[DFT-PBEsol] KC2N2I (C2/m): unit-cell volume (12 atoms) = 299.1 Å³, volume per atom = 24.92 Å³
[r²SCAN+rVV10] Rb₃La₃NpSe₈ (R3̄m): unit-cell volume (hexagonal axes, 45 atoms) = 1584 Å³
[Stillinger-Weber (force field)] CdHg₄S₅ (F222): volume of the unit cell = 1003 Å³, number of formula units Z = 4, volume per atom = 25.07 Å³
[DFT-PBEsol] ZrTi₃Si₄ (Pmmm): cell volume = 119.7 Å³, number of formula units Z = 1